Computed values

PrPdSb (space group P63/mmc) by PBEsol (remark: 4f moments left out) -> total magnetic moment per formula unit 0.00 μB
CeRuSi (space group P4/nmm, no. 129) by r2SCAN -> total magnetic moment per formula unit 1.3 μB